## CrBO3 (R-3c)
r2SCAN+U results
conventional cell volume (hexagonal axes, 30 atoms): 260.4 Å³
volume per atom: 8.680 Å³

## RuCu2 (I4/mmm)
MS0 results
cell volume V: 72.46 Å³
number of atoms in the cell: 6

## SnSiC2 (R3m)
SevenNet-l3i5 (machine-learned potential) results
cell volume V (hexagonal axes): 158.4 Å³
number of formula units Z: 3

## perovskite KVF3
r2SCAN+U results
unit cell volume (Z = 1): 70.80 Å³
volume per atom: 14.16 Å³

## AuInI4 (I-4)
DFT-HSE06 results
unit-cell volume (Z = 2): 539.4 Å³

## Si4C3Ge (Pmm2)
rev-vdW-DF2 results
conventional cell volume: 110.5 Å³
number of formula units Z: 1

## IrO(AsO4) (P-1)
r2SCAN+rVV10 results
cell volume (Z = 2): 189.1 Å³

## YScCu5Be2Al3 (C2)
DFT-r2SCAN results
unit cell volume (24 atoms): 343.2 Å³

## ScPt2Zn3 (P6/mmm)
DFT-r2SCAN results
volume of the conventional unit cell (Z = 1): 96.68 Å³

## CaIn (Pm-3m)
SevenNet-0 (machine-learned potential) results
cell volume V: 57.75 Å³
number of atoms in the cell: 2

## wurtz-stannite Li2CdSnS4
DFT-HSE06 results
unit cell volume: 365.6 Å³
number of formula units Z: 2

## Mn2SeS (P-6m2)
r2SCAN+rVV10 results
volume of the unit cell (4 atoms): 72.32 Å³